First-principles data

CoPbGe (space group F-43m) by GGA-PBEsol → volumetric mass density 10.28 g cm⁻³, energy above the lowest-energy combination of other phases 397 meV atom⁻¹, total density of states (TDOS) at E_F 0.57 per eV per atom